Simulation summary

| crystal | space group | theory | result |
|---|---|---|---|
| ordered Ba2NBr0.5I0.5 | R-3m | GGA-PBEsol | bulk modulus B_0 42 GPa |
| BaCu2(AsO4)2 | P-1 | r²SCAN | elastic shear modulus 27.3 GPa; elastic modulus (E) 69.7 GPa; ν 0.28; calculated density 4.68 g cm⁻³; bulk modulus (K) 45.8 GPa; universal anisotropy index A^U 2.9 |
| AsNO | Cc | HSE | Debye temperature derived from elastic moduli 377.3 K |
| AuGa | Pnma | GGA-PBEsol | elastic shear modulus 27 GPa; elastic modulus (E) 75 GPa |
| Zr2NiGa2 | C2/m | r²SCAN | resistivity–mean free path product along the worst axis 25.0 ×10⁻¹⁶ Ω m²; transport spin polarization 19 % |
| Au4Pd2Ca | I4/mmm | GGA-PBEsol | magnetic moment 0.00 μ_B/atom |
| IrAgLa2O6 | R-3 | r²SCAN | mean atomic spin moment of iridium including its induced spin density 2 μB |
| LiAuF5 | P-1 | HSE | calculated direct band gap 3.12 eV; calculated SOC-corrected band gap 2.92 eV; calculated direct gap E_g,dir with spin-orbit coupling included 2.92 eV |
| PrCdAsO | P4/nmm | r2SCAN shifted to the HSE06 gap | ordinary refractive index at 589 nm 3.69; index of refraction for c-polarized light (589 nm) 3.42 |
| CuCaAs | P-6m2 | r²SCAN | volume per atom 20.1 Å³/atom |
| Pd3MnO8 | R-3m | r²SCAN | ω_max 633 cm^-1; highest longitudinal-optic mode frequency at the Brillouin zone centre 625 cm^-1; ⟨ω_ph⟩ 423 cm^-1; Θ_D from the first moment of the phonon DOS 811 K; width of the largest phonon bandgap 24 cm^-1; E_ZPE 78.6 meV atom⁻¹ |
| Ru2Sc2Y3 | C2/m | r²SCAN | stiffness matrix element C46 2.4 GPa |
| UIn2Cl6 | P2_1/c | r2SCAN+U | In-site V_zz -0.78 ×10²¹ V/m²; electric field gradient asymmetry η at the indium nucleus 0.76; In NQCC (absolute value) 14.5 MHz; frequency of the uppermost In NQR line 2.30 MHz |
| HfMnCu2S4 | I-42m | r2SCAN and PBEsol+U | peak electromechanical coupling k² of the shear thickness mode 0.6 %; highest transverse thin-film piezoelectric coefficient e_31,f 0.15 C m⁻²; energy harvesting figure of merit in the optimum orientation 0.23 GPa |
| Pt8Y3Sr | P3m1 | r²SCAN | unscreened intraband plasma energy 2.88 eV; lowest unscreened intraband plasma energy over electric-field directions 2.75 eV; localised surface plasmon Q factor (−ε_1/ε_2) for 633 nm light 0.01; solar absorptance of an opaque sample 42 %; luminous transmittance of a 10 nm thick film 23 %; hyperbolic spectral bandwidth Δ(ħω) 0.00 eV |
| CdPbMgO2ICl | Cm | r²SCAN | calculated density 5.838 g cm⁻³; ⟨d_NN⟩ 2.322 angstrom; unit cell dimension a 12.62 angstrom; lattice parameter b 3.853 angstrom; lattice constant c 7.338 angstrom; ∠(a, c) of the conventional cell 120.9 ° |